Calculated properties

- K2TlCeS4 (P2/m): r²SCAN+rVV10 number of 3p electrons per potassium atom in filled states 6.0, centroid of the occupied K 3p PDOS (EF = 0) -14.00 eV, number of 6s electrons per thallium atom in filled states 1.3, centroid of the occupied Tl 6s PDOS (EF = 0) -6.34 eV, number of 6p electrons per thallium atom in filled states 1.4, number of 5d electrons per cerium atom in filled states 1.8